First-principles data

La3Au4Zn4 (Immm), (100) surface, ending in La3Au4Zn4 over La3Au4Zn4 by DFT (r2SCAN) => direction-averaged surface stress (tensile positive) 0.7 N/m
Na2CdSSe (Cm) by DFT (LDA) => calculated bandgap 0.73 eV
Pb₃Os₂O₈ (#3) by DFT (r2SCAN) => maximum atomic magnetic moment μ_max 1.05 μB, spontaneous magnetization 0.00 T
Ba2Pt4Ga3Si (P-4m2) by DFT (r2SCAN) => Bader partial charge averaged over Ba sites 1.30 e, Bader partial charge averaged over Pt sites -1.16 e, Bader partial charge averaged over Ga sites 0.51 e, Bader partial charge averaged over Si sites 0.53 e
silver tetracyanoborate (AgBC₄N₄) (#215), uniaxial strain ∥ [001]: -3% by DFT-PBEsol => lowest optical phonon frequency at Γ (imaginary shown as negative) 52.24 cm⁻¹, average high-frequency dielectric constant 2.639, long-wavelength index of refraction (isotropic average) 1.624, birefringence (ne − no) -0.022
BiMg₂O₂(AsO₄) (#63) by DFT (r2SCAN) => volumetric elastic modulus 86 GPa
P4SeS (P-1) by r²SCAN+rVV10 => volume per atom 20.5 Å^3/atom
Ag₂CdSnSe₄ (#6), Zn on the Cd site, 1 of 4 replaced by DFT (r2SCAN) => substitution energy E_sub -0.26 eV
chromium (Cr) (#223), (100) slab by RPBE => RPBE adsorption energy of O -1.83 eV, RPBE adsorption energy of C 0.99 eV, difference in energy of adsorption (C minus O) at the GGA-RPBE level 2.82 eV
Mg₂Te₂O₇ (#8) by DFT (r2SCAN) (remark: elastically unstable) => elastic modulus c46 21.1 GPa
Ge₂STe (#160) by hybrid DFT (HSE06) => calculated bandgap 0.89 eV
C₉H₂₄CoNP₂S (#2) by DFT (r2SCAN) => r2SCAN Eg w/o SOC 2.71 eV